When Co3Cu (space group R-3m, rhombohedral) is calculated with GGA-PBEsol (remark: other calculations of this phase find no net moment), the magnetic moment is 4.76 μB per formula unit.